Simulation summary

LiGa<sub>6</sub>Si (R-3m, rhombohedral) was studied in HSE06 hybrid DFT, where its theoretical min. direct gap equals 0.93 eV.

Within HSE06+D3, a two-dimensional crystal of BiSBr (P2<sub>1</sub>/m, monoclinic) (5-layer stack) is found to have a cleavage energy E<sub>cl</sub> of 0.2 J/m².

Ni<sub>5</sub>RuZn<sub>4</sub> (P4/mmm, tetragonal) was studied in r2SCAN meta-GGA, where its magnetic moment per atom equals 0.1 μB/atom.

Within r2SCAN+rVV10, InSn4As5 (R3m) is found to have a calculated density of 4.98 g/cc.